First-principles data

B2SeS2 (I4_1md) by DFT-r2SCAN -> electron–LO-phonon coupling constant αe 0.211, binding energy of the electron polaron 16 meV, electron polaron effective mass 0.51 m0, Fröhlich polaron coupling constant for holes 0.262, h⁺ polaron binding energy 19 meV, m_pol (holes) 0.90 m0
Ag2Ga2TeSe3 (C2) by r2SCAN+rVV10 and r2SCAN -> electron–LO-phonon coupling constant αe 0.216, binding energy of the electron polaron 5.3 meV, electron polaron effective mass 0.097 m0, Fröhlich polaron coupling constant for holes 0.423, h⁺ polaron binding energy 10 meV, average LO phonon energy 25 meV
HgC4N2H4Br2 (C2/m) by r2SCAN+rVV10 and r2SCAN -> electron–LO-phonon coupling constant αe 4.63, binding energy of the electron polaron 77 meV, electron polaron effective mass 5.2 m0, average LO phonon energy 16 meV
TaCu2AgS4 (P-42m) by DFT-r2SCAN -> electron–LO-phonon coupling constant αe 0.277, binding energy of the electron polaron 9.5 meV, electron polaron effective mass 1.2 m0, Fröhlich polaron coupling constant for holes 0.252, h⁺ polaron binding energy 8.6 meV, m_pol (holes) 0.98 m0
magnesium orthostannate (P4_122) by DFT-r2SCAN -> electron–LO-phonon coupling constant αe 1.41, binding energy of the electron polaron 116 meV, electron polaron effective mass 0.45 m0, Fröhlich polaron coupling constant for holes 3.85, h⁺ polaron binding energy 327 meV
Ag2GeTe3 (Cmc21) by r2SCAN+rVV10 and r2SCAN -> electron–LO-phonon coupling constant αe 0.068, binding energy of the electron polaron 1.2 meV, electron polaron effective mass 0.065 m0, Fröhlich polaron coupling constant for holes 0.153, h⁺ polaron binding energy 2.8 meV
SrTa2O6 (C2/m) by DFT-r2SCAN -> electron–LO-phonon coupling constant αe 3.48, binding energy of the electron polaron 243 meV, electron polaron effective mass 3.5 m0, Fröhlich polaron coupling constant for holes 3.71, h⁺ polaron binding energy 274 meV
KF·4H2O (P2_1/c) by r2SCAN+rVV10 and r2SCAN -> electron–LO-phonon coupling constant αe 4.49, binding energy of the electron polaron 204 meV, electron polaron effective mass 1.7 m0, average LO phonon energy 43 meV
MgSrTe2 (R-3m) by r2SCAN+rVV10 and r2SCAN -> electron–LO-phonon coupling constant αe 1.31, binding energy of the electron polaron 36 meV, electron polaron effective mass 0.50 m0, Fröhlich polaron coupling constant for holes 1.32, h⁺ polaron binding energy 36 meV, m_pol (holes) 0.49 m0
PrRbS2 (R-3m) by r2SCAN+rVV10 and r2SCAN -> electron–LO-phonon coupling constant αe 2.11, binding energy of the electron polaron 73 meV, electron polaron effective mass 0.87 m0, Fröhlich polaron coupling constant for holes 2.58, h⁺ polaron binding energy 89 meV, m_pol (holes) 1.5 m0
GaAlP2 (P-4m2) by DFT-r2SCAN -> electron–LO-phonon coupling constant αe 0.300, binding energy of the electron polaron 16 meV, electron polaron effective mass 0.55 m0, Fröhlich polaron coupling constant for holes 0.303, h⁺ polaron binding energy 16 meV, m_pol (holes) 0.51 m0
NbCu3Se3S (R3m) by DFT-r2SCAN -> electron–LO-phonon coupling constant αe 0.124, binding energy of the electron polaron 4.6 meV, electron polaron effective mass 1.1 m0, Fröhlich polaron coupling constant for holes 0.098, h⁺ polaron binding energy 3.7 meV, m_pol (holes) 0.72 m0
MoY2Ba3O9 (C2/c) by DFT-r2SCAN -> electron–LO-phonon coupling constant αe 3.99, binding energy of the electron polaron 257 meV, average LO phonon energy 61 meV
Pb2Bi2Se5 (P-3m1) by r2SCAN+rVV10 and r2SCAN -> electron–LO-phonon coupling constant αe 0.569, binding energy of the electron polaron 11 meV, electron polaron effective mass 0.21 m0, Fröhlich polaron coupling constant for holes 0.700, h⁺ polaron binding energy 13 meV, m_pol (holes) 0.34 m0
divanadium pentoxide (Cc) by DFT-r2SCAN -> electron–LO-phonon coupling constant αe 2.61, binding energy of the electron polaron 227 meV, electron polaron effective mass 2.7 m0, Fröhlich polaron coupling constant for holes 3.29, h⁺ polaron binding energy 292 meV, m_pol (holes) 5.4 m0
Na2Te2O7 (Imma) by DFT-r2SCAN -> electron–LO-phonon coupling constant αe 2.01, binding energy of the electron polaron 130 meV, electron polaron effective mass 0.66 m0, average LO phonon energy 63 meV
InBa3As3 (Pnma) by r2SCAN+rVV10 and r2SCAN -> electron–LO-phonon coupling constant αe 1.05, binding energy of the electron polaron 21 meV, electron polaron effective mass 0.52 m0, Fröhlich polaron coupling constant for holes 1.08, h⁺ polaron binding energy 21 meV, m_pol (holes) 0.55 m0
germanium(IV) oxide (Pna2_1) by DFT-r2SCAN -> electron–LO-phonon coupling constant αe 1.76, binding energy of the electron polaron 124 meV, electron polaron effective mass 0.66 m0, Fröhlich polaron coupling constant for holes 6.48, average LO phonon energy 69 meV
Y11La5O24 (P1) by DFT-r2SCAN -> electron–LO-phonon coupling constant αe 2.14, binding energy of the electron polaron 152 meV, electron polaron effective mass 0.96 m0, average LO phonon energy 69 meV